MgAg<sub>2</sub>SrF<sub>6</sub> (P2<sub>1</sub>/c, monoclinic), valence-band holes; HSE06 with spin–orbit coupling (remark: The holes are so heavy that they may hop rather than move in bands, which the calculation assumes); Seebeck coefficient α for a doping density of 1e+18/cm³ at 900 K: 854 μV K⁻¹; Seebeck coefficient α for a doping density of 1e+19/cm³ at 900 K: 656 μV K⁻¹; Seebeck coefficient α for a doping density of 1e+20/cm³ at 900 K: 457 μV K⁻¹; Seebeck coefficient α for a doping density of 1e+21/cm³ at 900 K: 257 μV K⁻¹